LiCo₂Ni₈ [C2/m, #12]
functional: r2SCAN
shear modulus of elasticity: 93 GPa
Young's modulus: 239 GPa

Sr₃MnTiO₇ [I4mm, #107], at a temperature of 300 K
functional: r2SCAN+U
lattice thermal conductivity κL: 6.0 W/(m·K)
lattice thermal conductivity κl in the absence of isotopic disorder: 6.0 W/(m·K)
phonon thermal conductivity κph in grains of size 100 nm: 4.5 W/(m·K)
lattice component of thermal diffusivity: 2.2 mm²/s
isochoric heat capacity Cv: 2.68 MJ/(m³ K)
heat-capacity-weighted anharmonic linewidth-to-frequency ratio in percent: 2.8

Y₄RhInGe₄ [C2/m, #12]
functional: r2SCAN
free-carrier plasma frequency: 1.68 eV
RMS Fermi velocity: 2.83 ×10⁵ m/s
figure of merit ρ0λ: 53.2 ×10⁻¹⁶ Ω m²
min. plasma freq.: 1.23 eV
maximum plasma frequency: 2.20 eV
product of resistivity and electron mean free path along the most favourable axis: 33.0 ×10⁻¹⁶ Ω m²

V₄(P₄O₁₃)(PO₄)(P₂O₇) [P1̄, #2]
functional: HSE06
computed band gap: 1.51 eV